First-principles data

At the r2SCAN meta-GGA level, Nd4Si2O7S3 (I41/amd) shows a ΔE(VB1–VB2) of 0.00 eV.